DFT results

* rock-salt NaBr (Fm-3m): DFT-PBEsol unit-cell volume 208.3 Å³, number of formula units Z 4